Computed values

Ba3Si2N4 (No. 74)
functional: r²SCAN
Ba 5p PDOS per atom integrated over occupied states: 5.9
E_F-referenced center of mass of the occupied Ba 5p partial DOS: -14.06 eV
Si 3p PDOS per atom integrated over occupied states: 1.1
E_F-referenced center of mass of the occupied Si 3p partial DOS: -5.92 eV
N 2p PDOS per atom integrated over occupied states: 4.6
E_F-referenced center of mass of the occupied N 2p partial DOS: -4.16 eV

MgSi5 (No. 129)
functional: r²SCAN
magnetization M: 0.00 μB/atom

V2Te2O7F2 (No. 2)
functional: r2SCAN+U+rVV10 shifted to the HSE06 gap
direct optical absorption onset E_onset at 1 μm⁻¹: 3.78 eV
theoretical energy difference ΔE (absorption onset minus band gap): 0.19 eV
direct optical absorption onset E_onset at 10 μm⁻¹: 5.38 eV
coefficient of direct absorption for 589 nm light: 0.00 per μm
ideal solar cell efficiency for a 0.5 μm thick absorber with direct absorption only: 0.3 %

C5H12MnN2O9 (No. 2)
functional: r2SCAN+U+rVV10
C 2p PDOS per atom integrated over occupied states: 2.2
band center ε_2p − E_VBM of occupied C states: -5.87 eV
O 2p PDOS per atom integrated over occupied states: 4.9
band center ε_2p − E_VBM of occupied O states: -4.55 eV

CaCd2P2 (10-11)/CuInS2 (101) interface
functional: r2SCAN+rVV10 with HSE06 band edges
band offset VBM(CaCd2P2) − VBM(CuInS2): 0.680 eV
band offset CBM(CaCd2P2) − CBM(CuInS2): 1.11 eV

Mn(OH)Cl (No. 62)
functional: r2SCAN+U+rVV10
effective hole mass parallel to a: 6.8 m_0
hole effective mass along b: 14 m_0
m_h* (∥ c): 23 m_0

LaPt3Al2 (P6/mmm)
functional: vdW-DF-C09
theoretical band gap: 0.00 eV

wurtzite CdTe (No. 186), point defect I(Te), at the allowed chemical potentials that minimize its formation energy
functional: r2SCAN+rVV10 with HSE06 band edges
formation energy ΔE_f with the Fermi level at the center of the bandgap: 0.12 eV